Computed values

monoclinic PtPdK₄As₂ (space group C2/m) was studied in r2SCAN+rVV10, where its magnetization M equals 0.1 μ_B/atom.